## VWO5 in Amm2
PBEsol+DMFT results
γel: 48.433 mJ/(mol K²)